Computed values

EuGeRuO6 (P312), Mössbauer hyperfine parameters of 99Ru; DFT-r2SCAN; chemical isomer shift of Ru relative to ruthenium metal 0.10 mm/s
VRuIr (Cmcm), 99Ru Mössbauer spectrum; DFT-r2SCAN; chemical isomer shift of Ru relative to ruthenium metal 0.05 mm/s; Mössbauer quadrupole coupling of ruthenium 0.17 mm/s; electric field gradient Vzz at Ru 2.16 ×10²¹ V/m²; ruthenium electric field gradient (EFG) asymmetry parameter 0.17
RuYO4 (P21/c), Mössbauer hyperfine parameters of 99Ru; DFT-r2SCAN; chemical isomer shift of Ru relative to ruthenium metal 0.05 mm/s; Mössbauer quadrupole coupling of ruthenium 0.25 mm/s; electric field gradient Vzz at Ru 3.28 ×10²¹ V/m²; ruthenium electric field gradient (EFG) asymmetry parameter 0.31
6H-Ru2NiBa3O9, Mössbauer hyperfine parameters of 99Ru; DFT-r2SCAN; chemical isomer shift of Ru relative to ruthenium metal 0.00 mm/s; Mössbauer quadrupole coupling of ruthenium -0.08 mm/s; electric field gradient Vzz at Ru -0.97 ×10²¹ V/m²; ruthenium electric field gradient (EFG) asymmetry parameter 0.18
Ru6Gd4O19 (I23), Mössbauer hyperfine parameters of 99Ru; DFT-r2SCAN; chemical isomer shift of Ru relative to ruthenium metal -0.04 mm/s; Mössbauer quadrupole coupling of ruthenium -0.92 mm/s; electric field gradient Vzz at Ru -11.9 ×10²¹ V/m²; ruthenium electric field gradient (EFG) asymmetry parameter 0.35
RuMgGe (I4mm), Mössbauer hyperfine parameters of 99Ru; DFT-r2SCAN; chemical isomer shift of Ru relative to ruthenium metal -0.53 mm/s; Mössbauer quadrupole coupling of ruthenium -0.31 mm/s; electric field gradient Vzz at Ru -4.01 ×10²¹ V/m²; ruthenium electric field gradient (EFG) asymmetry parameter 0.00
Ru2HfSi (P4/mmm), 99Ru Mössbauer spectrum; DFT-r2SCAN; chemical isomer shift of Ru relative to ruthenium metal -0.40 mm/s; Mössbauer quadrupole coupling of ruthenium 0.35 mm/s; electric field gradient Vzz at Ru 4.51 ×10²¹ V/m²; ruthenium electric field gradient (EFG) asymmetry parameter 0.92
RuTa15 (Pm-3m), Mössbauer hyperfine parameters of 99Ru; DFT-r2SCAN; chemical isomer shift of Ru relative to ruthenium metal -0.01 mm/s; Mössbauer quadrupole coupling of ruthenium 0.00 mm/s
IrRuHf2 (P4/mmm), Mössbauer hyperfine parameters of 99Ru; DFT-r2SCAN; chemical isomer shift of Ru relative to ruthenium metal -0.15 mm/s; Mössbauer quadrupole coupling of ruthenium -0.02 mm/s; electric field gradient Vzz at Ru -0.22 ×10²¹ V/m²; ruthenium electric field gradient (EFG) asymmetry parameter 0.00
RuC6O6B2F8 (I4/m), Mössbauer hyperfine parameters of 99Ru; r2SCAN+rVV10; chemical isomer shift of Ru relative to ruthenium metal -0.01 mm/s; Mössbauer quadrupole coupling of ruthenium 0.03 mm/s; electric field gradient Vzz at Ru 0.43 ×10²¹ V/m²; ruthenium electric field gradient (EFG) asymmetry parameter 0.00
CaLa2Ru (P21/m), 99Ru Mössbauer spectrum; DFT-r2SCAN; chemical isomer shift of Ru relative to ruthenium metal 0.16 mm/s; Mössbauer quadrupole coupling of ruthenium -0.71 mm/s; electric field gradient Vzz at Ru -9.18 ×10²¹ V/m²; ruthenium electric field gradient (EFG) asymmetry parameter 0.68